DFT results

compound; space group; method; result
monoclinic Ga2Se5; #5; r2SCANh; "unit cell volume 378.0 Å³; number of formula units Z 2"
tetragonal GeSi2C2Sn; #119; HSE06 hybrid DFT; "unit-cell volume (12 atoms) 184.2 Å³; volume per atom 15.35 Å³"
SbSiTe3; C2/m; HSE06+D3; "cell volume V 605.8 Å³; number of atoms in the cell 20"
hexagonal InHgO2; #194; SCAN; "cell volume 127.1 Å³; number of atoms in the cell 8"
Pb4STe3; Pm; GGA-PBE; "unit cell volume 273.2 Å³; number of formula units Z 1; volume per atom 34.16 Å³"
trigonal AlSF; #156; vdW-DF-cx; "unit cell volume 58.23 Å³; number of formula units Z 1"
monoclinic Mo2BeLi2O5; #8; r2SCAN+U; cell volume (Z = 2) 190.0 Å³
WPtAg; P4/nmm; r2SCAN+D3(BJ)-ATM+SOC; "conventional cell volume 95.15 Å³; number of formula units Z 2; volume per atom 15.86 Å³"
orthorhombic NpScCsS5; #63; r2SCAN+rVV10; cell volume V (Z = 4) 817.0 Å³
cubic AlOsTaLi; #216; GGA-PBE; "unit-cell volume (16 atoms) 235.4 Å³; volume per atom 14.71 Å³"
hexagonal Ga2NBr; #187; r2SCAN+rVV10; "cell volume V 168.4 Å³; number of formula units Z 2"
rhombohedral GaIn4As2Sb3; #160; GGA-PBE; "volume of the conventional unit cell (hexagonal axes) 977.9 Å³; number of atoms in the cell 30"
orthorhombic PbGe11; #21; r2SCAN meta-GGA; "volume of the conventional unit cell (24 atoms) 579.8 Å³; volume per atom 24.16 Å³"
B4 MgSe; -; GGA-PBEsol; conventional cell volume (4 atoms) 104.7 Å³
orthorhombic GaMo3Ti4; #47; r2SCAN meta-GGA; "volume of the unit cell 125.7 Å³; number of atoms in the cell 8; volume per atom 15.71 Å³"
orthorhombic ZnK2Se2; #72; AM05; "cell volume 591.7 Å³; number of atoms in the cell 20"
Ge3Si5; R3m; GGA-PBEsol; "unit cell volume (hexagonal axes) 503.3 Å³; number of formula units Z 3"
double perovskite IrCaBa2O6; -; r2SCAN meta-GGA; unit cell volume (Z = 4) 586.4 Å³
orthorhombic Sn3GeO8; #47; GGA-PBE; "conventional cell volume 143.2 Å³; number of formula units Z 1; volume per atom 11.93 Å³"
monoclinic PtCoSi2; #4; r2SCAN meta-GGA; unit cell volume (Z = 2) 100.2 Å³
monoclinic Al2Sc2InYN6; #8; r2SCAN+SOC; volume of the conventional unit cell (Z = 2) 267.3 Å³
tetragonal CHN; I4mm; PET-OMAD-S+D3(BJ) (machine-learned potential); volume of the unit cell (6 atoms) 73.45 Å³
In2PAs; Pmn21; r2SCAN+D3(BJ)-ATM; "unit cell volume 214.2 Å³; number of formula units Z 2"
monoclinic GaIn3S4; #6; PET-OMat-S+D3(BJ) (machine-learned potential); volume of the conventional unit cell (8 atoms) 199.2 Å³